First-principles data

trirutile LiFe₂F₆ (P4₂nm), at 300 K
functional: r2SCAN+U
lattice thermal conductivity (a): 3.5 W/(m K)
lattice thermal conductivity (b): 3.5 W/(m K)
lattice thermal conductivity (c): 2.7 W/(m K)

LiCa₂SiN₃ (P2₁/c), at 300 K
functional: r2SCAN
lattice thermal conductivity: 3.4 W/(m K)
isotopically pure lattice thermal conductivity: 3.4 W/(m K)
lattice thermal conductivity in 100 nm grains: 2.7 W/(m K)
lattice thermal diffusivity: 1.4 mm²/s
isochoric heat capacity: 2.38 MJ/(m³ K)
heat capacity weighted anharmonic linewidth percent of frequency: 2.5

ZnGeTeO6 (P312), at 300 K
functional: r2SCAN
lattice thermal conductivity: 7.8 W/(m K)
isotopically pure lattice thermal conductivity: 7.9 W/(m K)
lattice thermal conductivity in 100 nm grains: 5.5 W/(m K)
lattice thermal diffusivity: 2.8 mm²/s
isochoric heat capacity: 2.75 MJ/(m³ K)
heat capacity weighted anharmonic linewidth percent of frequency: 1.6

BaSrMnS₃ (Pnma), at 600 K
functional: r2SCAN+rVV10
lattice thermal conductivity: 1.3 W/(m K)
isotopically pure lattice thermal conductivity: 1.3 W/(m K)
lattice thermal conductivity in 100 nm grains: 1.1 W/(m K)
lattice thermal diffusivity: 0.81 mm²/s
isochoric heat capacity: 1.61 MJ/(m³ K)
heat capacity weighted anharmonic linewidth percent of frequency: 3.9